Computed values

According to r2SCAN, Ca4AgAl3 intermetallic (Pmm2, no. 25) has a reflectivity at 450 nm of 62 %, a reflectivity at 550 nm of 61 %, a reflectivity at 633 nm of 63 % and a reflectivity at 650 nm of 64 %. According to r2SCAN, Ga9O2S13Tl3 (P-6, no. 174) has an ordinary refractive index of 2.338 and a refractive index for polarisation parallel to the c-axis of 2.350. According to PET-OMAD-S (machine-learned potential), V5Ga3 intermetallic (I-4m2, no. 119) has a C44 of 67.85 GPa and a Poisson's ratio (Voigt–Reuss–Hill average) of 0.398. According to r2SCAN, Ca3Ir2Sn4 intermetallic (C2/m, no. 12) has a real permittivity ε′ at 633 nm of -0.91 and an imaginary relative permittivity (2nk) at 633 nm of 13. At the HSE06 level, AsMo2Sc4Te (Cmmm, no. 65) shows a frequency of the lowest Γ-point optical mode (negative values denote imaginary frequencies) of -151.5 cm-1. At the r2SCAN level, indium incorporated on the germanium sublattice (In_Ge) (site 2 of 2) in GeSnTe2 (Pm, no. 6) (1 in 8) shows a substitution energy of -0.65 eV. According to r²SCAN + SOC, electrons in the conduction band of β-O2Pb (P42/mnm, no. 136) (remark: The undoped crystal's own electrons and holes change the coefficient by 10 μV/K or more up to 10²⁰ per cm³ at 300 K, up to 10²⁰ at 600 K and up to 10²⁰ at 900 K, and the second set's often at heavier doping and lower temperature too. Those values hang on the overlap, and on giving electrons and holes the same relaxation time. r2SCAN can close a real gap) has a thermopower at 300 K for a doping level of 1e+18 cm⁻³ of -25 μV/K, a thermopower at 300 K for a doping level of 1e+19 cm⁻³ of -29 μV/K and a thermopower at 300 K for a doping level of 1e+20 cm⁻³ of -49 μV/K. According to r²SCAN+rVV10, K2PbPaS4 (P2/m) has a Pa-projected spin moment magnitude from a calculation with spin-orbit coupling of 0.85 μB. According to r2SCAN, BaNiSi2 (R-3m) has an unscreened Drude plasma frequency ħω_p of 4.12 eV, a smallest principal Drude plasma energy ħω_p of 2.87 eV, a lowest plasmon energy of 12.24 eV, a total solar absorptance of an opaque surface of 55 %, a visible light transmittance of a 10 nm film of 44 % and a width of the hyperbolic region of 0.00 eV. According to r2SCAN, niobium indium carbide (Nb3InC) (Cmcm, no. 63) has a mean net atomic charge of Nb from Bader analysis of 0.96 e, a mean net atomic charge of In from Bader analysis of -0.92 e and a mean net atomic charge of C from Bader analysis of -1.95 e. According to r2SCAN, GeHf4Sb7 (Pm, no. 6) has a ρλ product along the least favorable axis of 119 ×10⁻¹⁶ Ω m². At the r2SCAN level, lanthanum iridium indium carbide (La2IrInC) (P4/mmm, no. 123) shows an interband imaginary permittivity ε″ at 0.5 eV of 59, an interband imaginary permittivity ε″ at 0.75 eV of 35, an interband imaginary permittivity ε″ at 1 eV of 24, an interband imaginary permittivity ε″ at 1.25 eV of 20, an interband imaginary permittivity ε″ at 1.5 eV of 22 and an interband imaginary permittivity ε″ at 2 eV of 15. At the r²SCAN+rVV10 level, I7Pu3Se (P3m1, no. 156) shows a nearest-neighbour bond length d(Pu–Se) of 2.83 Å and a nearest-neighbour bond length d(Pu–I) of 3.09 Å. At the r2SCAN level, iron aluminum germanide (FeAlGe) (P42/mmc, no. 131) shows an average volume per atom of 15.1 Å³ per atom. At the r²SCAN+rVV10 level, barium lanthanum aluminum selenide (Ba2LaAlSe5) (Cmc21, no. 36) shows an electron effective mass along the a axis of 0.25 m₀, a me*[001] of 0.61 m₀ and a me* along b of 2.1 m₀. According to r2SCAN, Al2SeSi (I-42d, no. 122) has a ΘD (elastic) of 412.5 K. According to PBEsol, Ni7Co (R-3m) has a density of electronic states g(E) within roughly 0.2 eV on either side of the Fermi level of 1.512 states/eV per atom, a DOS spin polarization near EF of -67.73 % and a max. atomic spin moment ms of 1.893 μB. At the r²SCAN+U level, gadolinium chromium ruthenium oxide (GdCrRuO6) (Cc, no. 9) shows a computed band gap of 0.65 eV. At the r2SCAN level, KZrS2 (R-3m) shows a computed band gap of 0.00 eV. According to r2SCAN, MgAg2Zn2 intermetallic (P4/mbm, no. 127) has an absorption cross section per particle volume (C_abs/V) for a small sphere immersed in water, 400 to 700 nm of 7.9 μm²/μm³ and an absorption cross section per particle volume (C_abs/V) for a small sphere immersed in water, 700 to 1350 nm of 3.2 μm²/μm³. At the PBE0 level, the complex formed by silicon incorporated on the hafnium sublattice and the oxygen self-interstitial (Si_Hf–O_i) in ferroelectric orthorhombic HfO2 (remark: the host may rearrange around O_i(+2)) shows a pairing energy (positive = bound) for (Si_Hf-O_i)^{••} formed from Si_Hf^{×} + O_i^{••} of 1.39 eV. According to PBEsol+DMFT, a neutral aluminum monovacancy (V_Al) (14-fold site) in RuRh2Al3 intermetallic (P4/mmm, no. 123) (24-atom cell) has a long-time d-shell moment in the paramagnet (maximum over sites) of 0.167 μB and a largest instantaneous d-electron local moment of 1.419 μB. According to r²SCAN with HSE06 band edges, ScCu on Ga2AsP(001) (remark: this method failed its lab check) has an n-type SBH of 0.73 eV and a p-type SBH of 1.08 eV. According to TM, FeCoMn intermetallic (Pnma, no. 62) (+2% uniaxial strain along [010], other dimensions held) has a density of electronic states g(E) within roughly 0.4 eV on either side of the Fermi level of 1.302 states/eV per atom. At the PBEsol level, gamma-TiCu (P4/nmm) (+2.4% biaxial strain in the (100) plane, other dimensions held) (remark: without LO-TO splitting) shows a highest optical phonon frequency at Γ of 289 cm-1. At the PET-OMat-S (machine-learned potential) level, PdNi3Sn3 intermetallic (Cm, no. 8) shows a heat of formation of -0.21 eV per atom. According to r2SCAN, yttrium copper sulfide (YCu3S3) (P-31m, no. 162) (at 300 K) has a median free path of the heat carriers of 19 nm, a median group speed of heat-conducting phonon modes of 2.5 km s⁻¹ and a median relaxation time of heat-carrying phonons of 7.5 ps. At the r²SCAN+rVV10 shifted to the HSE06 gap level, CH3O4PZn (R-3, no. 148) shows a n⊥c (λ = 589 nm) of 1.67 and a refractive index along the c axis at 589 nm of 1.69. According to r²SCAN+rVV10, C11H10N4O3S2 (P-1) has a N 2p PDOS per atom integrated over occupied states of 3.2, a centroid of the occupied N 2p PDOS (E_VBM = 0) of -4.12 eV, a S 3p PDOS per atom integrated over occupied states of 2.6 and a centroid of the occupied S 3p PDOS (E_VBM = 0) of -4.05 eV. According to r2SCAN, cesium rubidium indium bromide (CsRbIn2Br6) (Cm, no. 8) has an orientationally averaged electronic relative permittivity εr,∞ of 2.851 and a mean long-wavelength refractive index of 1.688. At the r²SCAN+rVV10 level, nickel titanium telluride (Ni3TiTe5) (P21/m, no. 11) shows a ρ of 6.94 g/cc, an E_compound − E_competing phases of 64 meV per atom, an atomization energy per atom of 3.94 eV per atom and a D(EF) of 0.54 per eV per atom. At the r2SCAN level, LaPd2Ga2 intermetallic (P4/nmm, no. 129) shows an average vibrational frequency of the lanthanum atoms of 85 cm-1, an average vibrational frequency of the palladium atoms of 112 cm-1 and an average vibrational frequency of the gallium atoms of 150 cm-1.